Calculated properties

Crystal & Symmetry & System & Method & Remark & Result & experimental value \\
\hline
GaSeSi & #166 & - & r²SCAN+rVV10 & - & bulk-to-shear modulus ratio 1.57; speed of sound (longitudinal) 4.21 km s⁻¹; transverse speed of sound 2.47 km s⁻¹; average sound speed v$_{avg}$ 2.74 km s⁻¹; Debye characteristic temperature 286 K; minimum phonon thermal conductivity 0.63 W m-1 K-1 & - \\
AlGeS$_{3}$Tl & #11 & Mn incorporated on the Ge sublattice (Mn$_{Ge}$) & r²SCAN with HSE06 band edges & further charges may be stable & ZPL for capture of a valence-band hole (initial charge state -2) 0.71 eV; reorganization energy for hole capture by the q = -2 defect 0.35 eV; mean phonon energy ħω for hole capture at q = -2 19 meV; lower bound on the Huang–Rhys factor S for hole capture in charge state -2 18.4; classical nonradiative hole-trapping barrier (defect charge -2 before capture) 0.09 eV; emission peak energy for radiative hole capture in charge state -2 0.36 eV & - \\
AgB$_{2}$F$_{8}$In & #147 & - & r2SCAN & - & energy above the convex hull 48 meV atom⁻¹; E$_{coh}$ 4.66 eV atom⁻¹; crystal density 3.66 g/cm³ & - \\
Cs$_{3}$Ho$_{2}$PmS$_{6}$ & #12 & - & r²SCAN+rVV10 & - & mean net atomic charge of Cs from Bader analysis 0.79 e; mean net atomic charge of Pm from Bader analysis 1.96 e; mean net atomic charge of Ho from Bader analysis 1.98 e; mean net atomic charge of S from Bader analysis -1.38 e & - \\
GaSr$_{6}$Zn & #65 & - & HSE06 & - & near-Fermi-level density of states (DOS, window half-width ≈ 0.2 eV) 0.516 states/eV per atom & - \\
a-SiAlON (27.2 at.% Si, 12.2 at.% Al, 36.4 at.% O and 24.2 at.% N) & - & - & r²SCAN with HSE06's shift & a learned potential made the glass & computed optical band gap E$_{g}$ from the Tauc plot 5.512 eV; RI at 633 nm 1.762 & - \\
Mg$_{2}$O$_{5}$Te & #15 & holes & HSE06 with spin–orbit coupling & - & maximum power factor divided by relaxation time at 300 K 12 ×10¹⁰ W/(m K² s); maximum power factor divided by relaxation time at 600 K 20 ×10¹⁰ W/(m K² s); maximum power factor divided by relaxation time at 900 K 23 ×10¹⁰ W/(m K² s) & - \\
Na2UO4 & P2/m & - & HSE06 & - & computed bandgap 2.60 eV & - \\
BNa$_{3}$S$_{3}$ & #15 & (001) slab, top layer half a layer of Na, then BS$_{3}$ & r2SCAN & - & offset of occupied surface levels above the VB edge 0.15 eV; mean tensile surface stress (τ$_{11}$ + τ$_{22}$)/2 -0.3 N/m & - \\
Ag$_{2}$GaMnS$_{4}$ & #82 & - & r2SCAN & - & total magnetic moment per atom 0.50 μB per atom & - \\
CGaTa$_{2}$ & #160 & - & r2SCAN & - & a-axis lattice constant 3.089 Å; length of lattice vector c 20.59 Å; crystal density 12.99 g/cm³; average distance from each atom to its closest neighbor 2.334 Å; avg. distance from Ta to its 3 NNs 2.180 Å & CGaTa2 (P63/mmc): density = 13.01 g/cm³ (X-ray diffraction) \\
In$_{2}$Sn$_{4}$Sr$_{3}$ & #12 & - & r2SCAN & - & color coordinate L* 78; a* coordinate in CIELAB color space 0.00; CIELAB yellow-blue coordinate b* -4; chroma (C*$_{ab}$) 4 & - \\
CoO$_{8}$P$_{2}$Ti & #2 & - & r²SCAN+U & - & Ti quadrupolar coupling constant C$_{Q}$ (absolute value) 33.3 MHz; highest zero-field quadrupole resonance frequency of the Ti nuclei 6.71 MHz & - \\
Ca4Cu5P6 & Cmcm & - & r2SCAN & - & formation energy -0.79 eV atom⁻¹ & - \\
BiLaO$_{3}$ & #161 & - & r2SCAN & without LO-TO splitting & ω$_{max}$(Γ) 546 cm-1 & - \\
Ruddlesden-Popper O$_{4}$Sr$_{2}$Ti & - & Al incorporated on the Ti sublattice (Al$_{Ti}$) & r²SCAN with HSE06 band edges & further charges may be stable & zero-phonon line (ZPL) for electron capture at q = 0 2.66 eV; Franck–Condon relaxation energy on electron trapping by the 0 charge state 0.92 eV; ⟨ħω⟩ (e⁻ capture, initial q = 0) 56 meV; lower bound on the Huang–Rhys factor S for electron capture in charge state 0 16.4; classical electron capture barrier for charge state 0 0.82 eV; peak photon energy emitted if electron capture by the 0 charge state is radiative 1.74 eV & - \\
Pb3(BO3)2 & C2/m & - & r²SCAN+rVV10 & - & electron effective mass m$_{e}$* at 13° from a 0.46 m_e; electron effective mass along b 0.55 m_e; electron effective mass m$_{e}$* at 13° from the (001) normal 0.94 m_e & - \\
Pt$_{3}$Ta$_{4}$Ti & #65 & - & r2SCAN & - & near-Fermi-level density of states (DOS, window half-width ≈ 0.2 eV) 0.654 states/eV per atom & - \\
AlLa$_{2}$Si$_{2}$ & #71 & using the La$_{2}$InSi$_{2}$ cell parameters & LDA & - & near-Fermi-level density of states (DOS, window half-width ≈ 0.2 eV) 0.745 states/eV per atom & - \\
C$_{27}$H$_{27}$NO$_{4}$ & #1 & - & r²SCAN+rVV10 & - & formation energy -0.16 eV atom⁻¹ & - \\
Bi2GeS4 & R-3m & - & r²SCAN+rVV10 & - & modulus of volume elasticity 36 GPa & - \\
CaSb$_{2}$Zn & #62 & - & r²SCAN+rVV10 & - & Ca 3d projected DOS at the Fermi level (states/eV per Ca atom) 0.088; Zn 3d projected DOS at the Fermi level (states/eV per Zn atom) 0.001; Sb 5s projected DOS at the Fermi level (states/eV per Sb atom) 0.002; Sb 5p projected DOS at the Fermi level (states/eV per Sb atom) 0.077 & - \\
ordered CdSe$_{0.5}$Te$_{0.5}$ & #156 & under biaxial strain of +3% in the (11$\bar{2}$0) plane, other dimensions fixed & HSE06 & - & average distance from each atom to its closest neighbor 2.767 Å; minimum first-shell distance around Se 2.721 Å; largest Se–ligand distance in the first coordination shell 2.783 Å & - \\
Sb$_{5}$SnY$_{8}$ & #82 & - & r²SCAN+rVV10 & - & mean Y Bader volume 18.1 Å^3; mean Sn Bader volume 41.2 Å^3; mean Sb Bader volume 40.8 Å^3 & - \\
MnN$_{5}$Ti$_{4}$ & #87 & - & r2SCAN & - & N(E$_{F}$) 0.37 per eV per atom & - \\
MoO$_{7}$P$_{2}$ & #4 & - & r²SCAN+U & - & opposite-spin valence band edge below the VBM 1.38 eV; spin splitting between the conduction band edges 1.15 eV & - \\
Nb$_{2}$PtSi$_{2}$ & #127 & neutral Si on the Pt site (Si$_{Pt}$), 30 atoms per supercell & rev-vdW-DF2 & - & near-Fermi-level density of states (DOS, window half-width ≈ 0.4 eV) 0.555 states/eV per atom & - \\
Cu2MnHfS4 & Fmm2 & - & PBEsol & - & m$_{e}$* 0.87 m_e & - \\
Mg4Te3S & Pmn21 & electrons & HSE06 with spin–orbit coupling & - & maximum PF/τ at 600 K with a Seebeck coefficient of at least 100 μV/K in magnitude 5.2 ×10¹⁰ W/(m K² s) & - \\
AgGa$_{6}$In & #25 & - & r2SCAN & - & optical absorption per unit volume of a small spherical particle in water between 400 and 700 nm 5.0 μm²/μm³; optical absorption per unit volume of a small spherical particle in water between 700 and 1350 nm 1.8 μm²/μm³ & - \\
Ag$_{3}$CuIn$_{4}$Te$_{8}$ & #81 & - & HSE06 with spin–orbit coupling & - & undoped electrical conductivity over relaxation time along the a axis at 600 K 0.0017 ×10¹⁸ per Ω m s; undoped electrical conductivity over relaxation time along the a axis at 900 K 0.037 ×10¹⁸ per Ω m s; c-axis electrical conductivity per relaxation time σ/τ of the undoped material at 600 K 0.0017 ×10¹⁸ per Ω m s; c-axis electrical conductivity per relaxation time σ/τ of the undoped material at 900 K 0.035 ×10¹⁸ per Ω m s & - \\
MgNiO$_{7}$P$_{2}$ & #2 & - & HSE06 & - & maximum absolute site-projected moment within Ni spheres 1.72 μB & - \\